Computed values

r2SCAN predicts that amorphous silicon tellurium oxide (Si0.3Te0.7O2) (remark: a learned potential made the glass) has an ε(0) of 17.545.

r2SCAN gives ordered Mg0.25Zn0.75Se (P-43m) a dNN(Zn–Se) of 2.46 Å and a dNN(Mg–Se) of 2.55 Å.

HSE06 predicts that TaW2Mo(010) (Immm) (6.7-Å-thick slab) has an average DOS within approximately ±0.2 eV of the Fermi level of 0.765 states/eV per atom.

HSE06 predicts that a S dopant on a C site (S_C) in Ta4NbC4 (I4/m) (1/16 substitution) has an average DOS within approximately ±0.4 eV of the Fermi level of 0.281 states/eV per atom.

r2SCAN gives DyThNi4 (Pmmm) (remark: 4f moments left out; the magnetic order is undecided) a total magnetic moment per atom of 0.00 μB/atom.

r²SCAN+rVV10 gives ordered PdSe1.5S0.5 (C2/m) an average volume per atom of 19.3 Å3/atom.

r2SCAN gives Sr7CaPt2O12 (R32) (at 600 K) a wavenumber below which modes carry 50% of the heat in a polycrystal with 100 nm grains of 67 cm⁻¹ and a wavenumber below which modes carry 90% of the heat in a polycrystal with 100 nm grains of 153 cm⁻¹.

r²SCAN with HSE06 band edges gives an Ag antisite on the Ba site (Ag_Ba) in BaAgSF (P4/nmm) (at the chemical potential limit most favorable to the defect) a formation energy with the Fermi level at midgap of 1.09 eV.

r2SCAN gives AuBe5-type UNi5 a total magnetic moment per atom of 0.02 μB/atom.

HSE06 + spin-orbit coupling predicts that free holes in smirnite (Bi2O2(TeO3)) has a S at carrier concentration 1e+18 cm⁻³ and T = 300 K of 557 μV K⁻¹, a S at carrier concentration 1e+19 cm⁻³ and T = 300 K of 360 μV K⁻¹, a S at carrier concentration 1e+20 cm⁻³ and T = 300 K of 174 μV K⁻¹ and a S at carrier concentration 1e+21 cm⁻³ and T = 300 K of 29 μV K⁻¹.

r2SCAN gives amorphous hafnium aluminum tantalum oxide (Al/(Hf+Al+Ta) = 0.35, Ta/(Hf+Al+Ta) = 0.05) (remark: a learned potential made the glass) an ε(0) of 17.072.

HSE06 predicts that MgFe3(PO4)3 (P1) has a calculated Eg (direct) of 1.53 eV.

r²SCAN0, of the electrons alone, at long wavelengths predicts that Na5AlO4 (Pbca) has a n_max − n_min of 0.016 and a n of 1.544.

r2SCAN predicts that MgCoNi (Imma) has a total magnetic moment per atom of 0.69 μB/atom.

HSE06 predicts that barium orthotellurate (R-3) has a calculated Eg (direct) of 5.48 eV, a calculated band-gap energy (incl. SOC) of 5.20 eV and a calculated minimum vertical band gap in the presence of SOC of 5.48 eV.

r2SCAN gives zirconium pyroarsenate (C2/c) (600 K) a wavenumber below which modes carry 50% of the heat in a polycrystal with 100 nm grains of 64 cm⁻¹ and a wavenumber below which modes carry 90% of the heat in a polycrystal with 100 nm grains of 303 cm⁻¹.